DFT results

r2SCAN+DMFT at 600 K with a fixed double counting run on V2Cr2C3 (space group Cmcm), double counting: fixed, bands: r2scan, kelvin: 600 finished: electronic heat capacity coefficient by DMFT = 19.18 mJ/(mol K²)